Calculated properties

Zr4Se2TeS5 (space group Cm) | SCAN+rVV10 | unit-cell volume: 601.6 Å³ | number of formula units Z: 2
VPdS2 (space group P-6m2) | PET-OMat-S (machine-learned potential) | unit-cell volume (4 atoms): 64.31 Å³